First-principles data

r²SCAN run on LaY3Cu2 (space group P4/mmm) finished: unscreened free-electron (Drude) plasma energy = 3.96 eV, smallest principal value of unscreened ħω_p = 2.70 eV, energy of the lowest plasmon mode = 11.74 eV, −ε_1/ε_2 at 633 nm = 0.59, fraction of incident sunlight absorbed by an opaque specimen = 36 %, visible light transmission (VLT) through a 10 nm film = 33 %
r2SCAN+rVV10 run on ordered Y₃PtTe₁.₅Se₀.₅ (space group C2/m) finished: unscreened free-electron (Drude) plasma energy = 1.94 eV, smallest principal value of unscreened ħω_p = 1.69 eV, energy of the lowest plasmon mode = 14.92 eV, fraction of incident sunlight absorbed by an opaque specimen = 61 %, visible light transmission (VLT) through a 10 nm film = 54 %, width of the energy range where the principal components of Re ε differ in sign = 0.00 eV
r2SCAN+rVV10 run on La₆Sb₃AsS₂ (space group C2/m) finished: unscreened free-electron (Drude) plasma energy = 3.36 eV, energy of the lowest plasmon mode = 1.01 eV, photon-energy span of the clear window above the plasmon = 0.00 eV, fraction of incident sunlight absorbed by an opaque specimen = 66 %, visible light transmission (VLT) through a 10 nm film = 48 %, width of the energy range where the principal components of Re ε differ in sign = 0.00 eV
r²SCAN run on PtZnIn₄ (space group P4/mmm) finished: unscreened free-electron (Drude) plasma energy = 6.92 eV, energy of the lowest plasmon mode = 11.74 eV, −ε_1/ε_2 at 633 nm = 0.51, fraction of incident sunlight absorbed by an opaque specimen = 26 %, visible light transmission (VLT) through a 10 nm film = 15 %, width of the energy range where the principal components of Re ε differ in sign = 0.00 eV
r²SCAN run on AuZnGa₄ (space group P222) finished: unscreened free-electron (Drude) plasma energy = 5.59 eV, smallest principal value of unscreened ħω_p = 5.32 eV, energy of the lowest plasmon mode = 13.50 eV, −ε_1/ε_2 at 633 nm = 1.2, fraction of incident sunlight absorbed by an opaque specimen = 18 %, visible light transmission (VLT) through a 10 nm film = 11 %
r²SCAN run on Ti₄InAsN₂ (space group P-6m2) finished: unscreened free-electron (Drude) plasma energy = 2.80 eV, smallest principal value of unscreened ħω_p = 2.68 eV, energy of the lowest plasmon mode = 16.16 eV, fraction of incident sunlight absorbed by an opaque specimen = 44 %, visible light transmission (VLT) through a 10 nm film = 24 %, width of the energy range where the principal components of Re ε differ in sign = 0.00 eV
r²SCAN run on BaPd₃Au₉ (space group C2/m) finished: unscreened free-electron (Drude) plasma energy = 4.35 eV, smallest principal value of unscreened ħω_p = 3.73 eV, −ε_1/ε_2 at 633 nm = 0.25, fraction of incident sunlight absorbed by an opaque specimen = 40 %, visible light transmission (VLT) through a 10 nm film = 32 %, width of the energy range where the principal components of Re ε differ in sign = 0.00 eV
r²SCAN run on Y₅Ag₄Au (space group P4/mmm) finished: unscreened free-electron (Drude) plasma energy = 4.93 eV, smallest principal value of unscreened ħω_p = 4.66 eV, energy of the lowest plasmon mode = 11.49 eV, −ε_1/ε_2 at 633 nm = 0.64, fraction of incident sunlight absorbed by an opaque specimen = 38 %, visible light transmission (VLT) through a 10 nm film = 55 %
r²SCAN run on HfRh5P (space group P4/mmm) finished: unscreened free-electron (Drude) plasma energy = 4.77 eV, smallest principal value of unscreened ħω_p = 4.67 eV, energy of the lowest plasmon mode = 16.70 eV, fraction of incident sunlight absorbed by an opaque specimen = 41 %, visible light transmission (VLT) through a 10 nm film = 21 %, width of the energy range where the principal components of Re ε differ in sign = 0.00 eV
r²SCAN run on Y2PdAl3 (space group P63/mmc) finished: unscreened free-electron (Drude) plasma energy = 3.63 eV, smallest principal value of unscreened ħω_p = 3.39 eV, energy of the lowest plasmon mode = 14.80 eV, −ε_1/ε_2 at 633 nm = 0.07, fraction of incident sunlight absorbed by an opaque specimen = 43 %, visible light transmission (VLT) through a 10 nm film = 27 %
r²SCAN run on LaMg₁₁Zn (space group C2/m) finished: unscreened free-electron (Drude) plasma energy = 4.23 eV, smallest principal value of unscreened ħω_p = 3.46 eV, energy of the lowest plasmon mode = 11.01 eV, −ε_1/ε_2 at 633 nm = 1.1, fraction of incident sunlight absorbed by an opaque specimen = 24 %, visible light transmission (VLT) through a 10 nm film = 21 %
r²SCAN run on HfZr₈ (space group P6/mmm) finished: unscreened free-electron (Drude) plasma energy = 3.79 eV, smallest principal value of unscreened ħω_p = 3.73 eV, energy of the lowest plasmon mode = 8.99 eV, fraction of incident sunlight absorbed by an opaque specimen = 40 %, visible light transmission (VLT) through a 10 nm film = 17 %, width of the energy range where the principal components of Re ε differ in sign = 0.00 eV
r²SCAN run on Ba₃Pt₂Sn₄ (space group C2/m) finished: unscreened free-electron (Drude) plasma energy = 2.74 eV, smallest principal value of unscreened ħω_p = 1.79 eV, energy of the lowest plasmon mode = 10.64 eV, fraction of incident sunlight absorbed by an opaque specimen = 51 %, visible light transmission (VLT) through a 10 nm film = 34 %, width of the energy range where the principal components of Re ε differ in sign = 0.00 eV
r2SCAN+rVV10 run on LaMo₆Te₈ (space group R-3) finished: unscreened free-electron (Drude) plasma energy = 1.20 eV, smallest principal value of unscreened ħω_p = 1.15 eV, energy of the lowest plasmon mode = 18.01 eV, fraction of incident sunlight absorbed by an opaque specimen = 57 %, visible light transmission (VLT) through a 10 nm film = 27 %, width of the energy range where the principal components of Re ε differ in sign = 0.00 eV
r²SCAN run on MnNiPtIn (space group F-43m) finished: unscreened free-electron (Drude) plasma energy = 6.67 eV, energy of the lowest plasmon mode = 13.19 eV, −ε_1/ε_2 at 633 nm = 0.08, fraction of incident sunlight absorbed by an opaque specimen = 38 %, visible light transmission (VLT) through a 10 nm film = 33 %, avg. Im ε_inter for λ from 800 to 2500 nm = 12
r²SCAN run on Ni3Zn2Ga (space group P-3m1) finished: unscreened free-electron (Drude) plasma energy = 6.60 eV, smallest principal value of unscreened ħω_p = 6.51 eV, energy of the lowest plasmon mode = 14.32 eV, −ε_1/ε_2 at 633 nm = 0.45, fraction of incident sunlight absorbed by an opaque specimen = 37 %, visible light transmission (VLT) through a 10 nm film = 40 %
r²SCAN run on Nb₅PdPt₄ (space group P4/mmm) finished: unscreened free-electron (Drude) plasma energy = 6.08 eV, smallest principal value of unscreened ħω_p = 5.10 eV, energy of the lowest plasmon mode = 13.45 eV, −ε_1/ε_2 at 633 nm = 0.32, fraction of incident sunlight absorbed by an opaque specimen = 35 %, visible light transmission (VLT) through a 10 nm film = 17 %
r²SCAN run on Ti₂CrSi₆ (space group C222) finished: unscreened free-electron (Drude) plasma energy = 3.34 eV, smallest principal value of unscreened ħω_p = 3.16 eV, energy of the lowest plasmon mode = 20.09 eV, fraction of incident sunlight absorbed by an opaque specimen = 50 %, visible light transmission (VLT) through a 10 nm film = 20 %, width of the energy range where the principal components of Re ε differ in sign = 0.00 eV
r2SCAN+rVV10 run on La₄Bi₂AsN₂ (space group C2/m) finished: unscreened free-electron (Drude) plasma energy = 2.08 eV, smallest principal value of unscreened ħω_p = 0.64 eV, energy of the lowest plasmon mode = 12.27 eV, fraction of incident sunlight absorbed by an opaque specimen = 68 %, visible light transmission (VLT) through a 10 nm film = 54 %, width of the energy range where the principal components of Re ε differ in sign = 0.56 eV
r²SCAN run on CoGe₂ (space group Fm-3m) finished: unscreened free-electron (Drude) plasma energy = 5.70 eV, energy of the lowest plasmon mode = 18.79 eV, fraction of incident sunlight absorbed by an opaque specimen = 43 %, visible light transmission (VLT) through a 10 nm film = 24 %, avg. Im ε_inter for λ from 800 to 2500 nm = 22
r²SCAN run on PrAg₂Si₂ (space group I4/mmm) finished: unscreened free-electron (Drude) plasma energy = 4.53 eV, smallest principal value of unscreened ħω_p = 4.41 eV, energy of the lowest plasmon mode = 14.37 eV, fraction of incident sunlight absorbed by an opaque specimen = 47 %, visible light transmission (VLT) through a 10 nm film = 31 %, width of the energy range where the principal components of Re ε differ in sign = 0.00 eV
r²SCAN run on CaPdIn₆ (space group P4/mmm) finished: unscreened free-electron (Drude) plasma energy = 5.37 eV, smallest principal value of unscreened ħω_p = 5.04 eV, energy of the lowest plasmon mode = 11.53 eV, −ε_1/ε_2 at 633 nm = 0.23, fraction of incident sunlight absorbed by an opaque specimen = 32 %, visible light transmission (VLT) through a 10 nm film = 15 %
r²SCAN run on BaPtAl3 (space group I4mm) finished: unscreened free-electron (Drude) plasma energy = 4.82 eV, smallest principal value of unscreened ħω_p = 4.20 eV, energy of the lowest plasmon mode = 12.04 eV, −ε_1/ε_2 at 633 nm = 0.74, fraction of incident sunlight absorbed by an opaque specimen = 35 %, visible light transmission (VLT) through a 10 nm film = 34 %
r²SCAN run on Zr₄NiRu (space group I422) finished: unscreened free-electron (Drude) plasma energy = 2.92 eV, energy of the lowest plasmon mode = 16.56 eV, −ε_1/ε_2 at 633 nm = 0.01, fraction of incident sunlight absorbed by an opaque specimen = 38 %, visible light transmission (VLT) through a 10 nm film = 19 %, width of the energy range where the principal components of Re ε differ in sign = 0.00 eV